First-principles data

TiCoGe (space group Pnma); r2SCAN meta-GGA; mean atomic volume 13.6 Å3/atom
SrVSi2O6 (space group C2/c); r²SCAN+U; mean atomic volume 11.8 Å3/atom
La2YPt4Ga3 (space group C222), point defect Pb_{Ga} (8-fold site), substitution level 1/9; MACE-MPA-0 (machine-learned potential) (remark: doubtful); substitutional energy 0.34 eV
BaRh(PO4)2 (space group C2/m); r2SCAN meta-GGA; shear modulus 41.0 GPa; elastic modulus (E) 104 GPa; lateral contraction ratio ν 0.26; crystallographic density D_x 4.40 g/cm3; bulk modulus under hydrostatic loading 63.4 GPa; universal anisotropy index A^U 0.78
InBi (space group P4/nmm), uniaxial strain ∥ [110]: +1%; DFT (PBEsol); energy difference ΔE with respect to the unstrained lattice 0.473 meV/atom; σ (uniaxial, tension positive) 0.512 GPa
Sr5AgAu2 (space group I4/mcm); r2SCAN meta-GGA; visible light transmission (VLT) through a 10 nm film 49 %; hyperbolic spectral bandwidth Δ(ħω) 0.00 eV; avg. Im ε_inter for λ from 800 to 2500 nm 36
LiMnO2 (space group Pmmn); HSE06 hybrid DFT; calculated E_g^dir 3.41 eV
Fr2CrI4 (space group I4/mmm); r²SCAN+U+rVV10; V_zz at the Fr nucleus 0.08 ×10²¹ V/m²; EFG asymmetry parameter η at the Fr site 0.00; V_zz at the Cr nucleus 2.45 ×10²¹ V/m²; EFG asymmetry parameter η at the Cr site 0.00; absolute value of the nuclear quadrupole coupling constant of chromium 8.89 MHz; highest-frequency Cr NQR line 4.45 MHz